Nb6MoRh (I4/mmm) | r2SCAN | Mo-site V_zz -11.7 ×10²¹ V/m² | asymmetry parameter of the electric field gradient at Mo 0.00 | Mo quadrupolar coupling constant C_Q (absolute value) 6.23 MHz | highest nuclear quadrupole resonance frequency of molybdenum 1.87 MHz | Rh-site V_zz 1.64 ×10²¹ V/m² | asymmetry parameter of the electric field gradient at Rh 0.00
Al2Te5 (I4/m) | r2SCAN+rVV10 | Al-site V_zz -0.42 ×10²¹ V/m² | asymmetry parameter of the electric field gradient at Al 0.00 | Al quadrupolar coupling constant C_Q (absolute value) 1.47 MHz | highest nuclear quadrupole resonance frequency of aluminum 0.442 MHz
LiCuS (F-43m) | PBEsol (remark: doubtful) | low-frequency dielectric constant 11.4
tetragonal MnRuSe2 (P-4m2), two-dimensional structure, 1 layer | rVV10 | ΔH_f -0.09 eV per atom
monoclinic Mg2TeO5 (C2/c), electrons in the conduction band | r2SCAN with spin–orbit coupling | maximum PF/τ at 300 K 2.8 ×10¹⁰ W/(m K² s) | maximum PF/τ at 600 K 7.4 ×10¹⁰ W/(m K² s) | maximum PF/τ at 900 K 13 ×10¹⁰ W/(m K² s)
Al(110) contact to PtTe2 monolayer | r2SCAN+rVV10 | W_ad (unrelaxed) 0.842 J m⁻² | sheet-to-surface distance 2.521 angstrom | contact work function 4.176 eV
rhombohedral Ca2Y2Au3 (R-3m) | r2SCAN | imaginary part of the dielectric constant due to interband transitions at 0.5 eV 63 | imaginary part of the dielectric constant due to interband transitions at 0.75 eV 54 | imaginary part of the dielectric constant due to interband transitions at 1 eV 39 | imaginary part of the dielectric constant due to interband transitions at 1.25 eV 27 | imaginary part of the dielectric constant due to interband transitions at 1.5 eV 18 | imaginary part of the dielectric constant due to interband transitions at 2 eV 6.9
GaN(100) (F-43m)/BP(100) (F-43m) heterojunction, fit 2 | r2SCAN+rVV10 with HSE06 band edges | valence-band edge of GaN above that of BP -1.93 eV
tetragonal Sr8P5Te (I-4) | r2SCAN+rVV10 | stiffness matrix element C16 2.0 GPa
Rb2CoCl5 (P2/m) | r2SCAN+U+rVV10 | magnetization M 0.00 μB/atom
monoclinic Cu2CdGeTe2S2 (C2), at 300 K | r2SCAN | lattice thermal conductivity (k_L) 3.7 W/m-K | lattice thermal conductivity κ_l in the absence of isotopic disorder 3.7 W/m-K | κ_ph with boundary scattering for 100 nm grains 1.8 W/m-K | lattice thermal diffusivity 2.3 mm²/s | ρc_v 1.63 MJ/(m³ K) | C_v-weighted anharmonic phonon linewidth as % of frequency 2.4
tetragonal Co2Ni3 (I4/mmm) | r2SCAN | imaginary part of the dielectric constant due to interband transitions at 3 eV 13 | imaginary part of the dielectric constant due to interband transitions at 5 eV 4.0
monoclinic SrYbI4 (P2/m) | r2SCAN+rVV10 | calculated E_g (direct) 0.86 eV | calculated band-gap energy (incl. SOC) 0.33 eV
In3BN3P (P3m1), +2% biaxial strain in the (11-20) plane | PBEsol | calculated electronic band gap 0.00 eV
Cd8Be3O11 (Cc) | DD-RSH-CAM with spin-orbit coupling | calculated electronic band gap 2.90 eV
NbCuAl (Amm2) | r2SCAN | imaginary part of the dielectric constant due to interband transitions at 3 eV 14 | imaginary part of the dielectric constant due to interband transitions at 5 eV 10
tetragonal CaAgZnSi2 (I-4m2) | LDA | average DOS within approximately ±0.2 eV of the Fermi level 0.201 states/eV per atom
monoclinic C6H6LiNO4 (P2_1/c) | r2SCAN+rVV10 | average electron effective mass 3.80 m_e
Zr4WMn5 (P4/mmm), on the lattice of Ti4WMn5 | PBEsol+DMFT | maximum long-time d-shell magnetic moment in the paramagnetic phase 0.408 μB | maximum instantaneous local moment of a d shell 1.849 μB | quasiparticle mass enhancement 1/Z 1.334
tetragonal La2NiIr4Sn3 (P-4m2), Ir-193 Moessbauer spectrometry | r2SCAN | mean IS (vs. metallic Ir) -0.09 mm/s
tetragonal BaCaSr4In2O2 (I4/mmm), +3.38% shear strain between [001] and [100] | r2SCAN | ⟨d_NN⟩ 2.780 angstrom | shortest center-to-vertex distance in the Sr coordination polyhedron 2.582 angstrom | maximum distance from Sr to its first-shell neighbors 2.592 angstrom
hexagonal SrCa2Zn6 (P6/mmm) | r2SCAN | plasma energy ħω_p 5.55 eV | square root of the mean-square Fermi velocity 6.59 ×10⁵ m/s | ρλ 11.7 ×10⁻¹⁶ Ω m² | minimum plasma frequency 5.50 eV | largest principal value of ω_p 5.65 eV | ρλ product along the best axis 11.7 ×10⁻¹⁶ Ω m²
tetragonal RaSr2CoO5 (I4/mcm) | r2SCAN+U | in-plane (ab) hole effective mass 30 m_e | c-axis hole effective mass 0.39 m_e
orthorhombic Au2SiS3 (Pnnm) | r2SCAN+rVV10 | m_e* along c 0.33 m_e | electron m* (∥ a) 0.69 m_e | effective electron mass in the b direction 1.0 m_e
monoclinic K3VO3S (P2_1/m), H_i | HSE06 | donor level (+/0) above E_v 2.30 eV | donor level (+/0) below E_c 2.04 eV
rhombohedral BaPb3 (R-3m) | r2SCAN | DOS at the Fermi level 0.49 per eV per atom
monoclinic KAuPSeS2 (C2/m) | r2SCAN+rVV10 | atomic volume 24.6 Å³ per atom
Hf4SiC2 (Cmcm) | r2SCAN | small-sphere absorption in water over the 400–700 nm range 13 μm²/μm³ | small-sphere absorption in water over the 700–1350 nm range 6.7 μm²/μm³
orthorhombic HfZr2N (Cmc2_1), partner: GaN(10-10), face: (0 2 1) | r2SCAN+rVV10 with HSE06's edges | electron Schottky barrier in contact with GaN(10−10) from r2SCAN+rVV10 using HSE06 band edges 1.21 eV | hole Schottky barrier in contact with GaN(10−10) from r2SCAN+rVV10 using HSE06 band edges 2.04 eV
cubic MgY3O (Pm-3m) | PBEsol | ρ_calc 4.672 g/cm^3 | ⟨d_NN⟩ 2.587 angstrom | lattice parameter a 4.779 angstrom | mean distance between the yttrium site and the 2 closest atoms 2.389 angstrom
monoclinic Pb2Tc3O8 (P2/m) | HSE06 | calculated E_g (direct) 2.17 eV | ρ_calc 8.69 g/cm^3 | energy above the lowest-energy combination of other phases 82 meV atom⁻¹
film of In(110) (I4/mmm) on YB12(100) (Fm-3m) | r2SCAN+rVV10 | interfacial work of separation 2.15 J m⁻² | shortest film–substrate distance 2.37 angstrom | CPD -1.02 eV